Computed values

| compound | symmetry | system | theory | result |
|---|---|---|---|---|
| Ca6SbO8 | Fm-3m | - | r2SCAN | shear modulus 66.8 GPa; Young's modulus 165 GPa; Poisson ratio 0.24; density 3.71 g/cm³; hydrostatic bulk modulus 104 GPa; universal anisotropy index 0.00 |
| Zn3BeSe4 | P-43m, cubic | Ni_Zn center | r2SCAN with HSE06 band edges | emission width at 300 K (hole capture at charge -1) 0.28 eV |
| cuspidine-type La4Ga2O9 | - | - | r2SCAN | energy above hull 0.0 meV/atom; cohesive energy 6.35 eV/atom; density 5.68 g/cm³ |
| SrAg2SiSe2S2 | C2 | - | r2SCAN | calculated least direct gap 1.27 eV |